Simulation summary

When fluorine at an interstitial site in Co14Al [P4_2/mnm, tetragonal] is calculated with r2SCAN, the volume that one added F atom takes up is 12.8 Å³ and the change of the cell's net moment with one F atom added is -0.10 μB.

When fluorine at an interstitial site in ordered In0.5Al0.5O [R-3m, rhombohedral] is calculated with r2SCAN (remark: with one O atom pushed out of its site), the volume that one added F atom takes up is 17.9 Å³.